Pr$_6$OsBr$_{10}$ in P-1, no. 2, (001) surface by r²SCAN+rVV10 (remark: 4f levels left out) → surface semilocal electron affinity 3.92 eV, surface semilocal ionisation energy 4.07 eV
h-YInO$_3$, (11-20) surface by r²SCAN+rVV10 → surface semilocal electron affinity 3.46 eV, surface semilocal ionisation energy 6.08 eV